DFT results

Ca4OCl6 (P63mc) by r2SCAN meta-GGA -> minimum calcium–oxygen bond distance d<sub>min</sub> 2.20 angstrom, minimum calcium–chlorine bond distance d<sub>min</sub> 2.80 angstrom
Sc<sub>2</sub>W<sub>4</sub>Si<sub>5</sub> (Ibam) by r2SCAN meta-GGA -> nearest-neighbour spacing d(Si–Si) 2.42 angstrom, minimum tungsten–silicon bond distance d<sub>min</sub> 2.45 angstrom, nearest-neighbour spacing d(W–W) 2.57 angstrom, minimum scandium–silicon bond distance d<sub>min</sub> 2.71 angstrom
Mn3FeSe6 (R3) by r2SCAN meta-GGA -> minimum iron–selenium bond distance d<sub>min</sub> 2.53 angstrom, minimum manganese–selenium bond distance d<sub>min</sub> 2.54 angstrom
Sc12Fe6Bi (Im-3) by r2SCAN meta-GGA -> nearest-neighbour spacing d(Fe–Fe) 2.12 angstrom, minimum scandium–iron bond distance d<sub>min</sub> 2.52 angstrom, minimum scandium–bismuth bond distance d<sub>min</sub> 3.25 angstrom
ScAsO<sub>3</sub> (C2/c) by r2SCAN meta-GGA -> minimum arsenic–oxygen bond distance d<sub>min</sub> 1.79 angstrom, minimum scandium–oxygen bond distance d<sub>min</sub> 2.07 angstrom
PtAu (R-3m) by r2SCAN meta-GGA -> nearest-neighbour spacing d(Au–Au) 2.82 angstrom, nearest-neighbour spacing d(Pt–Pt) 2.82 angstrom
EuGeBr<sub>4</sub> (C2) by r2SCAN+rVV10 -> minimum germanium–bromine bond distance d<sub>min</sub> 2.58 angstrom, minimum europium–bromine bond distance d<sub>min</sub> 2.99 angstrom
Ce<sub>3</sub>NbO<sub>7</sub> (Cmcm) by r2SCAN+U -> minimum niobium–oxygen bond distance d<sub>min</sub> 1.99 angstrom, minimum cerium–oxygen bond distance d<sub>min</sub> 2.30 angstrom
MoFePt<sub>4</sub> (C2/m) by r2SCAN meta-GGA -> nearest-neighbour spacing d(Pt–Pt) 2.69 angstrom, minimum iron–platinum bond distance d<sub>min</sub> 2.72 angstrom, minimum molybdenum–platinum bond distance d<sub>min</sub> 2.73 angstrom
Na<sub>2</sub>Cr<sub>2</sub>VSe<sub>6</sub> (C2/m) by r2SCAN meta-GGA -> minimum chromium–selenium bond distance d<sub>min</sub> 2.54 angstrom, minimum vanadium–selenium bond distance d<sub>min</sub> 2.54 angstrom, minimum sodium–selenium bond distance d<sub>min</sub> 2.96 angstrom
Sr<sub>2</sub>Pt<sub>5</sub>Ag<sub>5</sub> (Pmmm) by r2SCAN meta-GGA -> nearest-neighbour spacing d(Pt–Pt) 2.72 angstrom, minimum platinum–silver bond distance d<sub>min</sub> 2.75 angstrom, nearest-neighbour spacing d(Ag–Ag) 2.79 angstrom, minimum strontium–silver bond distance d<sub>min</sub> 3.14 angstrom
Sc2Ni3Ga (P63/mmc) by r2SCAN meta-GGA -> nearest-neighbour spacing d(Ni–Ni) 2.44 angstrom, minimum nickel–gallium bond distance d<sub>min</sub> 2.45 angstrom, minimum scandium–nickel bond distance d<sub>min</sub> 2.81 angstrom
Na4TiSe4 (C2/c) by r2SCAN+rVV10 -> minimum titanium–selenium bond distance d<sub>min</sub> 2.35 angstrom, minimum sodium–selenium bond distance d<sub>min</sub> 2.84 angstrom
K2Cu2MnTe4 (C2/m) by r2SCAN+rVV10 -> minimum copper–tellurium bond distance d<sub>min</sub> 2.59 angstrom, minimum manganese–tellurium bond distance d<sub>min</sub> 2.79 angstrom, minimum potassium–tellurium bond distance d<sub>min</sub> 3.47 angstrom
Cs<sub>6</sub>Bi<sub>4</sub>O<sub>9</sub> (P-1) by r2SCAN meta-GGA -> minimum bismuth–oxygen bond distance d<sub>min</sub> 2.01 angstrom, minimum cesium–oxygen bond distance d<sub>min</sub> 2.85 angstrom
Pa2TeS (R-3m) by r2SCAN meta-GGA -> minimum protactinium–sulfur bond distance d<sub>min</sub> 2.72 angstrom, minimum protactinium–tellurium bond distance d<sub>min</sub> 3.15 angstrom